First-principles data

When β-ErH2 [Fm-3m, No. 225] (under biaxial strain of -2% in the (110) plane) is calculated with SevenNet-0 (machine-learned potential), the E_strain is 3.495 meV per atom and the ⟨σ∥⟩ (tension positive) is -2.489 GPa.